Simulation summary

Ba3ScSb3 in #14, (001) facet; the study of adsorption in HSE06 (starting from r2SCAN+rVV10's structures) (remark: at this coverage); adsorption energy of OH by HSE06: -0.77 eV